Simulation summary

Task: estimate the r²SCAN+rVV10 result for the 2D heterostructure MgPSe3/MoSeS.
Answer: binding energy 14.5 meV/Å², spacing 3.48 Å and interface dipole -0.0964 eV

Q: What does r²SCAN+rVV10 give for the 2D heterostructure LaOI/PtSSe?
A: The binding energy is 11.6 meV/Å², the spacing is 3.69 Å and the interface dipole is -0.116 eV.

Q: What does r²SCAN+rVV10 give for the 2D heterostructure PtSTe/HfSSe?
A: The binding energy is 14.60 meV/Å², the spacing is 3.664 Å and the interface dipole is -0.18 eV.

Task: estimate the r²SCAN+rVV10 result for the 2D heterostructure Bi2Te2Se/WSe2.
Answer: binding energy 15.28 meV/Å² and spacing 3.616 Å

Q: What does r²SCAN+rVV10 give for the 2D heterostructure Mo0.5W0.5S2/WTe2?
A: The binding energy is 17.7 meV/Å², the spacing is 3.64 Å and the interface dipole is 0.103 eV.

Task: estimate the r²SCAN+rVV10 result for the 2D heterostructure Mo0.5W0.5Se2/HfSe2.
Answer: binding energy 15.7 meV/Å², spacing 3.50 Å and interface dipole -0.0544 eV

Task: estimate the r²SCAN+rVV10 result for PtTeS on TeO2.
Answer: binding energy 15.37 meV/Å², spacing 3.013 Å and interface dipole 0.216 eV

Q: What does r²SCAN+rVV10 give for WS2 on SnSe2?
A: The binding energy is 15.1 meV/Å², the spacing is 3.46 Å and the interface dipole is -0.00164 eV.